DFT results

## C15H12N2OS [P-1]
r2SCAN+rVV10 results
zz component of the O electric-field-gradient tensor in its principal axis system: 12.9 ×10²¹ V/m²
asymmetry parameter of the electric field gradient at O: 0.33
unsigned quadrupole coupling constant (QCC) of O: 7.99 MHz
frequency of the uppermost O NQR line: 2.35 MHz
zz component of the S electric-field-gradient tensor in its principal axis system: 15.0 ×10²¹ V/m²
asymmetry parameter of the electric field gradient at S: 0.60

## Zr3GeO [Cmcm]
r2SCAN results
reflectance at 450 nm: 46 %
reflectance at 550 nm: 53 %
reflectance at 633 nm: 50 %
reflectance at 650 nm: 50 %

## NiNb5 [Cmmm]
r2SCAN results
plasma energy: 3.99 eV
square root of the mean-square Fermi velocity: 3.57 ×10⁵ m/s
ρλ: 12.2 ×10⁻¹⁶ Ω m²
minimum plasma energy ħω_p: 3.52 eV
largest intraband plasma frequency: 4.70 eV
ρλ along the most favorable axis: 9.26 ×10⁻¹⁶ Ω m²

## ordered AgIn0.5Ga0.5Te2 [I-4]
r2SCAN+rVV10 and r2SCAN results
Froehlich coupling parameter of the electron polaron: 0.133
stabilisation energy of the electron polaron: 2.8 meV
m*_pol (electron): 0.074 m₀
hole Fröhlich coupling constant: 0.265
hole-polaron binding energy E_b: 5.6 meV
mean longitudinal optical phonon energy: 21 meV